With DFT (PBEsol), we obtain for In4PN2Sb (P-4m2, No. 115) a volume of the unit cell (Z = 1) of 174.3 Å³. With PET-OMat-S (machine-learned potential), we obtain for NiMgGa intermetallic (Amm2, No. 38) a volume of the unit cell (Z = 4) of 199.9 Å³. Calculations on SrPtCuZn intermetallic (R3m, No. 160) with DFT (r2SCAN) yield a volume of the unit cell (hexagonal axes, 12 atoms) of 257.3 Å³. Calculations on ScIn3S6 (P21/m) with DFT (r2SCAN) yield a volume of the unit cell (Z = 2) of 419.8 Å³. With DFT (r2SCAN), we obtain for the lanthanum uranium oxide La2UO6 (P-3m1, No. 164) a volume of the unit cell (Z = 1) of 129.9 Å³. Calculations on SbSeCl (P21/m) with r²SCAN+D3(BJ) (remark: doubtful: it relaxed to a cell whose proportions differ from the given one's by over 8%) yield a volume of the unit cell (6 atoms) of 170.4 Å³ and a volume per atom of 28.40 Å³. Calculations on the tin silicide Sn7Si (P3m1, No. 156) with DFT (PBEsol) yield a volume of the unit cell of 262.3 Å³, a number of formula units Z of 1 and a volume per atom of 32.79 Å³. Calculations on the bismuth indium selenide Bi3InSe6 (P21/m, No. 11) with r²SCAN+rVV10 yield a volume of the unit cell (Z = 2) of 564.4 Å³. Calculations on MgZr2Pt9 (P4/mmm) with DFT (r2SCAN) yield a volume of the unit cell (12 atoms) of 190.8 Å³. With r²SCAN+rVV10, we obtain for the lanthanum gallium phosphide La3GaP4 (R3m, No. 160) a volume of the unit cell (hexagonal axes) of 631.9 Å³ and a number of atoms in the cell of 24. With DFT (PBEsol), we obtain for the scandium indium aluminum oxide ScIn2AlO6 (R3, No. 146) a volume of the unit cell (hexagonal axes) of 337.0 Å³ and a number of atoms in the cell of 30. Calculations on MgLuBC2 (Cm, No. 8) with DFT (r2SCAN) yield a volume of the unit cell of 129.4 Å³ and a number of atoms in the cell of 10. Calculations on the iron tantalum telluride FeTa2Te6 (C2/m, No. 12) with r²SCAN+rVV10 yield a volume of the unit cell (36 atoms) of 935.6 Å³. With MACE-MPA-0 (machine-learned potential), we obtain for the gold zinc arsenide AuZnAs (P4/nmm, No. 129) a volume of the unit cell of 120.9 Å³ and a number of atoms in the cell of 6. With EAM (force field), we obtain for Fe3Co3NiPt intermetallic (C2/m, No. 12) a volume of the unit cell of 183.6 Å³ and a number of atoms in the cell of 16. Calculations on RuZnGaAl (F-43m) with hybrid DFT (HSE06) yield a volume of the unit cell (Z = 4) of 222.9 Å³ and a volume per atom of 13.93 Å³. With PBE+U, we obtain for scheelite-type WBaO4 (I41/a, No. 88) a volume of the unit cell of 416.6 Å³ and a number of formula units Z of 4. With DFT (PBEsol), we obtain for Ga5SbAs6 (P3m1) a volume of the unit cell (Z = 1) of 294.3 Å³ and a volume per atom of 24.53 Å³. Calculations on Cr8Rh intermetallic (I4/mmm, No. 139) with DFT (r2SCAN) yield a volume of the unit cell (Z = 2) of 237.6 Å³. With MACE-MPA-0 (machine-learned potential), we obtain for In3GaSbAs3 (Pmm2) a volume of the unit cell of 238.3 Å³, a number of formula units Z of 1 and a volume per atom of 29.79 Å³. With DFT (r2SCAN), we obtain for the tungsten manganese silicide W2Mn3Si (P63/mmc, No. 194) a volume of the unit cell of 152.3 Å³ and a number of formula units Z of 2. With EAM (force field), we obtain for Ta2W3Mo4 intermetallic (P-3m1, No. 164) a volume of the unit cell of 146.1 Å³, a number of atoms in the cell of 9 and a volume per atom of 16.23 Å³. With B1WC, we obtain for InBi intermetallic (P42/mnm, No. 136) a volume of the unit cell (8 atoms) of 313.6 Å³. Calculations on Mg2S2O4 (Pna21, No. 33) with r²SCAN+rVV10 yield a volume of the unit cell (Z = 4) of 499.5 Å³ and a volume per atom of 15.61 Å³. Calculations on the titanium silver telluride Ti6AgTe2 (P-62m, No. 189) with PET-OMAD-S (machine-learned potential) yield a volume of the unit cell (9 atoms) of 160.7 Å³. Calculations on PdPtNi2Te8 (C2/m) with vdW-DF3-opt1 yield a volume of the unit cell of 562.3 Å³ and a number of formula units Z of 2. Calculations on Ba2F2ClI (P4mm) with DFT-LDA yield a volume of the unit cell (Z = 1) of 146.8 Å³. Calculations on VCr2 intermetallic (Fd-3m, No. 227) with MS2 yield a volume of the unit cell of 296.2 Å³ and a number of formula units Z of 8. With SevenNet-0 (machine-learned potential), we obtain for the magnesium zinc hafnium selenide MgZnHfSe4 (C2/m, No. 12) a volume of the unit cell (28 atoms) of 678.3 Å³. Calculations on Ti3MoGa2 intermetallic (P-3m1, No. 164) with DFT (PBEsol) yield a volume of the unit cell of 91.20 Å³ and a number of atoms in the cell of 6. Calculations on Al2Ag2Te3S (C2, No. 5) with DFT (r2SCAN) yield a volume of the unit cell of 448.6 Å³ and a number of formula units Z of 2. Calculations on RhCu2Al3 intermetallic (Fmm2, No. 42) with DFT (PBEsol) yield a volume of the unit cell of 327.5 Å³ and a number of atoms in the cell of 24.